FeCoB2 in I-4m2, Cu substituting for Co, 25% Cu; r2SCAN meta-GGA; average DOS within approximately ±0.4 eV of the Fermi level: 0.392 states/eV per atom; spin polarization P close to the Fermi level: -25.85 %; net spin magnetization integrated over the cell: 5.419 μ_B; maximum site-projected spin moment: 1.524 μ_B
Ag2BiTeI3 in Cm; HSE06 hybrid DFT; theoretical min. direct gap: 1.78 eV
iron pyrite (FeS₂), (001) face, thickness t = 5.3 Å; DFT (PBEsol) (remark: doubtful); E_vac − E_VBM: 4.92 eV
AgBiS₂ in C2/m, #12; r2SCAN meta-GGA; magnetic moment per atom: 0.00 Bohr magnetons per atom
CuS₂ in Pnnm, #58; r²SCAN+rVV10; magnetic moment per atom: 0.00 Bohr magnetons per atom
ordered Mg₀.₂₅Zn₀.₇₅O in Amm2, #38; PBE+D3(BJ); reciprocal of the direction-averaged inverse hole effective mass: 0.786 m₀
AlH₃ in R3̄c, #167; PET-OMAD-S (machine-learned potential) (remark: without LO-TO splitting); ω_max(Γ): 1934 cm⁻¹
B₄RuSc in Cmmm, #65; DFT (PBE); magnetic moment per atom: 0.00 Bohr magnetons per atom